Compound & Symmetry & System & Theory & Remark & Result \\
\hline
GaAlAsSb & P3m1 & - & DFT (PBEsol) & - & lowest optical phonon frequency at Γ (imaginary shown as negative) 46.63 cm-1; mean phonon thermal conductivity κph at a temperature of 300 K 26.37 W/m·K; phonon thermal conductivity perpendicular to the c-axis at 300 K 29.01 W/m·K; directionally averaged lattice thermal conductivity at 300 K without isotope scattering 26.87 W/m·K \\
monolayer WS2 on Pt(111) & - & - & r²SCAN+rVV10 with HSE06 band edges & this method failed a lab check: a barrier's change between two contacts, against spectra & ΦBn 1.06 eV; ΦBp 1.00 eV \\
Ga2V4CN & P-3m1, trigonal & - & r2SCAN meta-GGA & metallic, and in good metals electrons carry most of the heat & electronic contribution to the thermal conductivity at 300 K (Wiedemann–Franz law) 31 W/m·K; Pugh's ratio B/G 1.53; longitudinal speed of sound 7.39 km/s; shear wave velocity 4.36 km/s; mean sound velocity vm 4.83 km/s; ΘD 635 K; κ_min 1.7 W/m·K \\
Pd2BaS4 & P21/m, monoclinic & - & r2SCAN meta-GGA & - & calculated density 5.05 g/cm3; energy relative to competing phases -24 meV/atom; cohesive energy per atom 4.15 eV atom⁻¹ \\
SnNi8As2 & P-1, triclinic & (0 0 1) facet, 12.0 Å thick & r²SCAN+rVV10 & doubtful: it includes the strain energy of another functional's geometry & surface energy σ 1.9 J/m^2 \\
C28H12F2I2N4S12 & P-1, triclinic & - & r²SCAN+rVV10 & - & spontaneous magnetization 0.012 T; electron spin polarisation at εF -30 % \\
Rb3Np3VS8 & R-3m & - & r²SCAN+rVV10 shifted to the HSE06 gap & - & long-wavelength refractive index 2.59; optical dielectric constant 6.72; refractive index n (λ = 589 nm) 1.75; static electronic birefringence 0.866; birefringence Δn at 589 nm 1.017; direct absorption edge (α = 1 μm⁻¹) 1.23 eV \\
Pt5Fe2Ge & Pbam, orthorhombic & - & r2SCAN meta-GGA & - & density of electronic states at εF 0.57 per eV per atom \\
PtCaP2O7 & Imma, orthorhombic & - & r2SCAN meta-GGA & - & centre of the most intense infrared absorption band 980 cm-1; integrated intensity of the strongest infrared absorption band 1569 km/mol; combined IR intensity of all vibrational modes 7149 km/mol; highest polar LO phonon frequency 1287 cm-1 \\
Co2NiMgO6 & P-1, triclinic & - & HSE06 hybrid DFT & - & size of the largest magnetic moment inside any nickel atomic sphere 1.68 Bohr magnetons; size of the largest magnetic moment inside any cobalt atomic sphere 0.92 Bohr magnetons \\
InSbSe & Cm, monoclinic & I_{Se} center, under growth conditions most conducive to the defect, on the 2a site at (0.89, 0, 0.22) & r²SCAN+rVV10 with HSE06 band edges & further charges may be stable & ΔHf (EF = E_VBM + Eg/2) 0.94 eV \\
W2AmLiO8 & P2/c, monoclinic & - & r2SCAN meta-GGA & - & spontaneous magnetization 0.45 T \\